DFT results

Task: estimate the a search for surface states (r2SCAN) result for MgGa2GeN4 (Pmn21).
Answer: computed total in-gap energy width of surface states 0.30 eV, computed intrusion of filled surface bands into the bulk gap 0.15 eV and computed in-gap extent of unoccupied surface states below the bulk CBM 0.15 eV

Q: What does a search for surface states (r2SCAN) give for cubic AcAlO$_{3}$ (Pm$\bar{3}$m, no. 221) (face: (2 1 0))?
A: The computed total in-gap energy width of surface states is 0.62 eV, the computed intrusion of filled surface bands into the bulk gap is 0.15 eV and the computed in-gap extent of unoccupied surface states below the bulk CBM is 0.47 eV.